LDA run on tetragonal Ba2S2Se2Ta (space group I4/mmm, No. 139) finished: unit cell volume = 359.6 Å³, number of atoms in the cell = 14